- SrZn₄O₅ in Amm2, #38: HSE06 unit-cell volume (20 atoms) 256.0 Å³
- Li₃Ba₂SrP₃ in R32, #155: PET-OMat-S+D3(BJ) (machine-learned potential) unit-cell volume (hexagonal axes, Z = 3) 635.4 Å³
- Li3SO4F in P-43m: MS-B86bl cell volume (Z = 1) 95.49 Å³, volume per atom 10.61 Å³
- Rb₂NaPu₃O₁₂ in R-3m, #166: r2SCAN+U cell volume V (hexagonal axes) 952.6 Å³, number of formula units Z 3, volume per atom 17.64 Å³
- AlRu in P4/mmm, #123: PET-OMAD-S (machine-learned potential) cell volume 26.31 Å³, number of formula units Z 1
- Ta₂Nb₅ in R-3m, #166: vdW-DF3-opt2 unit-cell volume (hexagonal axes) 373.1 Å³, number of atoms in the cell 21
- Y₂B in R-3m, #166: LDA unit cell volume (hexagonal axes, 9 atoms) 208.6 Å³, volume per atom 23.17 Å³
- Au₃IrOF₄ in P1, #1: r2SCAN conventional cell volume 398.8 Å³, number of atoms in the cell 27
- Al₃Ge₂As₃ in R3m, #160: r2SCAN unit cell volume (hexagonal axes) 551.5 Å³, number of formula units Z 3
- WFe2Ni in P4/mmm: r2SCAN cell volume (Z = 1) 47.93 Å³
- BaMg₃Pt in Pm-3m, #221: r2SCAN volume of the conventional unit cell (5 atoms) 136.7 Å³
- AgCuFe₂Se₄ in I-4, #82: HSEsol unit cell volume (16 atoms) 355.5 Å³, volume per atom 22.22 Å³
- Mo3N in R-3c: r2SCAN conventional cell volume (hexagonal axes) 315.3 Å³, number of formula units Z 6, volume per atom 13.14 Å³
- SrPt₂In₂ in I4/mmm, #139: BLYP cell volume V 252.5 Å³, number of formula units Z 2, volume per atom 25.25 Å³
- Sr₆NiIn₂ in Immm, #71: r2SCAN unit cell volume (Z = 4) 1377 Å³
- Mg₂PbP₂ in P-4m2, #115: LDA cell volume V 106.6 Å³, number of atoms in the cell 5
- NaNi₁₈CuIn₄₁ in P1, #1: r2SCAN unit-cell volume (Z = 1) 1173 Å³
- Lu₂YPt₂ in P3m1, #156: r2SCAN volume of the conventional unit cell 117.3 Å³, number of formula units Z 1
- Mg₂NiO₃ in P-3m1, #164: HSE06 unit-cell volume (Z = 1) 55.24 Å³
- Li₂ThBr₆ in P-31m, #162: BEEF-vdW unit cell volume 289.1 Å³, number of atoms in the cell 9
- Rh₄TiAl₅ in P4/mmm, #123: PET-OMat-S (machine-learned potential) unit cell volume (Z = 1) 141.1 Å³
- SrSb₂O₂(CO₃)₂ in Ccc2, #37: r2SCAN unit cell volume (Z = 4) 693.2 Å³, volume per atom 13.33 Å³
- Cu₂ClBr in Amm2, #38: AM05 conventional cell volume 139.8 Å³, number of formula units Z 2
- melonite (NiTe₂): PBE0 unit-cell volume 69.03 Å³, number of formula units Z 1
- NbAs in I41md: r2SCAN unit cell volume (8 atoms) 140.8 Å³
- CaAuZn₃ in I4mm, #107: r2SCAN conventional cell volume 192.3 Å³, number of atoms in the cell 10
- GaAl₃O₆ in R-3, #148: r2SCAN cell volume (hexagonal axes) 277.7 Å³, number of formula units Z 3
- Hf2CoGe in Amm2: r2SCAN volume of the conventional unit cell 138.2 Å³, number of atoms in the cell 8
- GdCrF₆ in R-3, #148: r2SCAN+U cell volume (hexagonal axes) 365.0 Å³, number of atoms in the cell 24
- TiPtS₄ in P-3m1, #164: rev-vdW-DF2 unit cell volume (6 atoms) 113.5 Å³, volume per atom 18.91 Å³
- SrAgTeI in P4/nmm, #129: TPSS conventional cell volume (Z = 2) 256.9 Å³
- Sn₂SbO₆ in P-1, #2: r2SCAN+rVV10 unit cell volume (Z = 4) 446.8 Å³